Formula  Space group  Theory  Result
orthorhombic Na3Gd2(BO3)3  Amm2, orthorhombic  DFT-r2SCAN  cell volume 386.9 Å³; number of formula units Z 2; volume per atom 11.38 Å³
tetragonal Ti5GaAl4  P4/mmm, tetragonal  DFT (LDA)  cell volume 152.2 Å³; number of formula units Z 1
wurtzite SiGe  P6_3mc, hexagonal  revPBE  cell volume (4 atoms) 89.76 Å³
cubic Zr3TiO  Pm-3m, cubic  MACE-MPA-0 (machine-learned potential)  cell volume 89.53 Å³; number of atoms in the cell 5
tetragonal SrLa2MnS5  I4/mcm, tetragonal  DFT-r2SCAN  cell volume 864.7 Å³; number of formula units Z 4
cubic PrFeS3  Pm-3m, cubic  PET-OMat-S (machine-learned potential)  cell volume 94.61 Å³; number of atoms in the cell 5; volume per atom 18.92 Å³
PtGe2  Fm-3m  SevenNet-l3i5 (machine-learned potential)  cell volume 220.5 Å³; number of formula units Z 4
rhombohedral Ag4Ge2Te5  R-3m, rhombohedral  r2SCAN+rVV10  cell volume (hexagonal axes, Z = 3) 889.4 Å³; volume per atom 26.95 Å³
tetragonal Zr2TaSi2  P4/mbm, tetragonal  DFT-PBEsol  cell volume (10 atoms) 172.4 Å³
Hg3ZnS2Te2  Pmm2  Stillinger-Weber (force field)  cell volume 221.3 Å³; number of formula units Z 1
monoclinic In6PAs5  Cm, monoclinic  DFT-r2SCAN  cell volume 672.3 Å³; number of formula units Z 2
monoclinic SnGe2O6  C2, monoclinic  DFT-PBE  cell volume 276.9 Å³; number of formula units Z 2